First-principles data

Compound	Space group	Method	Result
KLiCdS2	P3m1	TPSSh	cell volume (5 atoms) 118.2 Å³; volume per atom 23.64 Å³
tetragonal rubidium mercury oxide Rb2HgO2	I4/mmm, tetragonal	r²SCAN	conventional cell volume 243.7 Å³; number of formula units Z 2
trigonal V6CN2	P-31m, trigonal	GGA-PBEsol	unit-cell volume 92.89 Å³; number of formula units Z 1; volume per atom 10.32 Å³
orthorhombic GaAl3As3Sb	Amm2, orthorhombic	GFN1-xTB (tight binding)	cell volume 371.3 Å³; number of formula units Z 2
Ti6AlSiC4	P-6m2	PET-OMAD-S (machine-learned potential)	cell volume 145.0 Å³; number of formula units Z 1; volume per atom 12.09 Å³
L12 YPd3	Pm-3m	PET-OMAD-S (machine-learned potential)	cell volume (Z = 1) 66.71 Å³
Ba2Ru2Ge2N	C2/m	r²SCAN	conventional cell volume 315.4 Å³; number of formula units Z 2; volume per atom 22.53 Å³
tetragonal MoNi3 intermetallic	P4/mmm, tetragonal	GGA-PBEsol	unit cell volume (4 atoms) 46.29 Å³
NaLiMnBi3	P4/nmm	r2SCAN+rVV10	volume of the unit cell (12 atoms) 316.7 Å³
Hf2Ru	P4/mmm	r²SCAN	unit-cell volume 111.5 Å³; number of formula units Z 2; volume per atom 18.58 Å³
tetragonal strontium titanium nitride Sr15Ti16N32	P4mm, tetragonal	r²SCAN	unit cell volume (63 atoms) 928.6 Å³
hexagonal barium yttrium gold germanide BaYAu2Ge2	P-6m2, hexagonal	GGA-PBE	conventional cell volume (Z = 1) 148.0 Å³
orthorhombic SrAg2SiS4	I222, orthorhombic	r²SCAN	volume of the unit cell (16 atoms) 352.0 Å³; volume per atom 22.00 Å³
tetragonal yttrium gallium oxide YGaO3	I4/mcm, tetragonal	GGA-PBE	unit cell volume 226.8 Å³; number of formula units Z 4
tetragonal Zr2Pd2Ag2InAl	P-4m2, tetragonal	MACE-MPA-0 (machine-learned potential)	unit cell volume 146.5 Å³; number of formula units Z 1
monoclinic LaMoBO6	P21, monoclinic	HSE	cell volume V (18 atoms) 230.9 Å³